DFT results

Calculations on CuSbZr2 [P21/m] with DFT-r2SCAN yield a number of 4d electrons per zirconium atom in filled states of 3.2, a normalized first moment of the occupied Zr 4d projected density of states about EF of -1.76 eV, a number of 3d electrons per copper atom in filled states of 9.6, a normalized first moment of the occupied Cu 3d projected density of states about EF of -3.46 eV, a number of 5s electrons per antimony atom in filled states of 1.5 and a normalized first moment of the occupied Sb 5s projected density of states about EF of -10.42 eV.